MgP2 (space group Cmce), at 600 K by r2SCAN → median free path (heat carriers) 11 nm, median speed (heat carriers) 3.8 km/s, median lifetime (heat carriers) 2.9 ps
La2YAgS5 (space group Cmc21), at 300 K by r2SCAN → median free path (heat carriers) 2.8 nm, median speed (heat carriers) 1.5 km/s, median lifetime (heat carriers) 1.9 ps
La4MnSi3O13 (space group No. 173), at 300 K by r2SCAN+U → median free path (heat carriers) 20 nm, median speed (heat carriers) 2.8 km/s, median lifetime (heat carriers) 6.9 ps
AgZnScF6 (space group No. 163), at 300 K by r2SCAN → median free path (heat carriers) 4.4 nm, median speed (heat carriers) 1.7 km/s, median lifetime (heat carriers) 2.8 ps
Cd2ZnTe2Se (space group No. 36), at 300 K by r2SCAN+rVV10 → median free path (heat carriers) 150 nm, median speed (heat carriers) 1.6 km/s, median lifetime (heat carriers) 80 ps
tavorite LiCo(SO4)F, at 300 K by r2SCAN+U → median free path (heat carriers) 18 nm, median speed (heat carriers) 2.9 km/s, median lifetime (heat carriers) 5.9 ps
RbInS2 (space group I4/mcm), at 300 K by r2SCAN+rVV10 → median free path (heat carriers) 23 nm, median speed (heat carriers) 2.1 km/s, median lifetime (heat carriers) 12 ps
BaNb4O6 (space group No. 123), at 300 K by r2SCAN → median free path (heat carriers) 23 nm, median speed (heat carriers) 3.0 km/s, median lifetime (heat carriers) 8.7 ps
Sr2PbO4-type Mn2GeO4, at 300 K by r2SCAN+U → median free path (heat carriers) 21 nm, median speed (heat carriers) 3.5 km/s, median lifetime (heat carriers) 5.2 ps
CrVO3 (space group No. 161), at 600 K by r2SCAN+U → median free path (heat carriers) 23 nm, median speed (heat carriers) 4.3 km/s, median lifetime (heat carriers) 4.3 ps
LuBiO4 (space group No. 15), at 600 K by r2SCAN → median free path (heat carriers) 6.0 nm, median speed (heat carriers) 2.4 km/s, median lifetime (heat carriers) 2.5 ps
NiMnS4 (space group No. 12), at 300 K by r2SCAN+rVV10 → median free path (heat carriers) 78 nm, median speed (heat carriers) 3.2 km/s, median lifetime (heat carriers) 20 ps
sulvanite Cu3NbSe4, at 600 K by r2SCAN → median free path (heat carriers) 43 nm, median speed (heat carriers) 1.9 km/s, median lifetime (heat carriers) 20 ps
LaAuO3 (space group No. 11), at 600 K by r2SCAN → median free path (heat carriers) 25 nm, median speed (heat carriers) 2.1 km/s, median lifetime (heat carriers) 11 ps
KSmS2 (space group No. 166), at 300 K by r2SCAN+rVV10 → median free path (heat carriers) 23 nm, median speed (heat carriers) 2.3 km/s, median lifetime (heat carriers) 10 ps
Sr6Fe(CN2)2N3 (space group No. 18), at 300 K by r2SCAN → median free path (heat carriers) 11 nm, median speed (heat carriers) 2.4 km/s, median lifetime (heat carriers) 4.4 ps
InVO4 (space group No. 30), at 300 K by r2SCAN → median free path (heat carriers) 23 nm, median speed (heat carriers) 3.1 km/s, median lifetime (heat carriers) 6.5 ps
K5AuO2I2 (space group No. 55), at 300 K by r2SCAN+rVV10 → median free path (heat carriers) 13 nm, median speed (heat carriers) 1.8 km/s, median lifetime (heat carriers) 6.9 ps
NiSi (space group Pmmn), at 600 K by r2SCAN → median free path (heat carriers) 10 nm, median speed (heat carriers) 3.8 km/s, median lifetime (heat carriers) 2.5 ps
Ba2La4CuPtO10 (space group Cmmm), at 600 K by r2SCAN → median free path (heat carriers) 4.4 nm, median speed (heat carriers) 2.4 km/s, median lifetime (heat carriers) 2.3 ps
rhombohedral Al4C3 (space group No. 166), at 300 K by r2SCAN → median free path (heat carriers) 54 nm, median speed (heat carriers) 5.8 km/s, median lifetime (heat carriers) 9.2 ps
anti-NiAs-type NbN, at 300 K by r2SCAN → median free path (heat carriers) 240 nm, median speed (heat carriers) 4.2 km/s, median lifetime (heat carriers) 49 ps
Cs2Sn2O3 (space group No. 62), at 300 K by r2SCAN+rVV10 → median free path (heat carriers) 20 nm, median speed (heat carriers) 1.5 km/s, median lifetime (heat carriers) 14 ps
paramontroseite VO2 (space group Pnma), at 300 K by r2SCAN+U → median free path (heat carriers) 47 nm, median speed (heat carriers) 3.6 km/s, median lifetime (heat carriers) 8.5 ps